r2SCAN gives Ca3GeS5 [Cmc21] a volume of the conventional unit cell of 822.2 Å³ and a number of atoms in the cell of 36.

PBEsol gives cubic MgZn3Se4 [P-43m, No. 215] a volume of the conventional unit cell of 186.2 Å³ and a number of formula units Z of 1.

PBEsol predicts that α-moly disilicide [I4/mmm, No. 139] has a unit cell volume (Z = 2) of 79.60 Å³.

r2SCAN gives monoclinic NaSrVO4 [P2_1/c, No. 14] a volume of the unit cell (Z = 4) of 399.6 Å³.

PBEsol predicts that GaAl2NP2 [P3m1] has a unit cell volume of 101.2 Å³ and a number of atoms in the cell of 6.

r2SCAN predicts that trigonal TlMo3O8 [P-3m1, No. 164] has a unit-cell volume (12 atoms) of 213.6 Å³ and a volume per atom of 17.80 Å³.

HSE06 gives Cs2NaLi2Br5 [C2/m] a unit-cell volume of 664.5 Å³, a number of formula units Z of 2 and a volume per atom of 33.23 Å³.

HSE06+D3 gives Magnéli phase tetratitanium heptaoxide a volume of the unit cell (22 atoms) of 228.1 Å³ and a volume per atom of 10.37 Å³.

r2SCAN gives triclinic CuAlSn2 [P-1, No. 2] a conventional cell volume (72 atoms) of 1783 Å³.

PBEsol gives cubic Lu4NiCd [F-43m, No. 216] a volume of the unit cell of 2176 Å³ and a number of formula units Z of 16.

vdW-DF3-opt2 gives hexagonal Lu5In3 [P6_3/mcm, No. 193] a unit cell volume of 421.6 Å³ and a number of atoms in the cell of 16.

PET-MAD-S 1.6 (machine-learned potential) predicts that cubic SrMg [Pm-3m, No. 221] has a unit cell volume (Z = 1) of 74.90 Å³.